Calculated properties

formula & functional & CBO (Si$_{0.0625}$Ge$_{0.90625}$Sn$_{0.03125}$ relative to Si$_{0.375}$Ge$_{0.5625}$Sn$_{0.0625}$) [eV] & VBO (Si$_{0.375}$Ge$_{0.5625}$Sn$_{0.0625}$ relative to Si$_{0.0625}$Ge$_{0.90625}$Sn$_{0.03125}$) [eV] & calculated energy gap of Si$_{0.375}$Ge$_{0.5625}$Sn$_{0.0625}$ [eV] & calculated energy gap of Si$_{0.0625}$Ge$_{0.90625}$Sn$_{0.03125}$ [eV] \\
\hline
Si$_{0.375}$Ge$_{0.5625}$Sn$_{0.0625}$/Si$_{0.0625}$Ge$_{0.90625}$Sn$_{0.03125}$, coherently strained to (110)-oriented Ge & HSE06 + spin-orbit coupling & -0.00126 & -0.186 & 0.859 & 0.672 \\